First-principles data

Task: estimate the BEEF-vdW result for InGa₃N₄ in Pmm2, #25.
Answer: unit cell volume 103.1 Å³ and number of atoms in the cell 8